Simulation summary

rhombohedral GeBiSe3 (R-3, #148)
functional: rVV10
volume of the unit cell (hexagonal axes, Z = 6): 857.6 Å³
volume per atom: 28.59 Å³

cubic NaLi2Sb (Fm-3m, #225)
functional: LAK
volume of the unit cell (Z = 4): 318.9 Å³

tetragonal TiTaCoAl5 (P4/mmm, #123)
functional: AM05
remark: not the ground state
volume of the unit cell: 120.5 Å³
number of atoms in the cell: 8

TiWAl2 (Cmmm)
functional: MACE-MPA-0 (machine-learned potential)
volume of the unit cell: 125.1 Å³
number of formula units Z: 2
volume per atom: 15.64 Å³

hexagonal HfMoS2Te2 (P-6m2, #187)
functional: vdW-DF2
volume of the unit cell: 159.8 Å³
number of atoms in the cell: 6

trigonal InGaAl2P4 (P3m1, #156)
functional: PET-OMat-S (machine-learned potential)
volume of the unit cell: 177.5 Å³
number of formula units Z: 1
volume per atom: 22.19 Å³

InGa2AlO6 (R3)
functional: MACE-MPA-0 (machine-learned potential)
volume of the unit cell (hexagonal axes): 310.4 Å³
number of atoms in the cell: 30

monoclinic Sc2GeSiO7 (Cm, #8)
functional: rigid-ion Morse (force field)
volume of the unit cell: 266.9 Å³
number of formula units Z: 2